Sr2Au6InAl (C2/m) / r2SCAN / mean Bader basin volume (Sr) 20.3 Å³ / mean Bader basin volume (Au) 28.5 Å³ / mean Bader basin volume (In) 21.9 Å³ / mean Bader basin volume (Al) 7.8 Å³
jadeite (NaAlSi₂O₆), at 300 K / r2SCAN / lattice thermal conductivity (a) 7.4 W/(m K) / lattice thermal conductivity (b) 8.0 W/(m K) / lattice thermal conductivity (c) 11 W/(m K); vs expt.: thermal conductivity = 6.661 W/(m K) (jadeite), thermal conductivity = 5.611 W/(m K) (jadeite, 298 K)